Zn<sub>2</sub>Ni<sub>7</sub>Ca<sub>3</sub> [No. 166] | DFT (r2SCAN) | maximum ρλ over the transport axes: 21.0 ×10⁻¹⁶ Ω m²
ordered Sr<sub>0.25</sub>Ca<sub>0.75</sub>Pt<sub>2</sub> [No. 160] | DFT (r2SCAN) | maximum ρλ over the transport axes: 13.0 ×10⁻¹⁶ Ω m²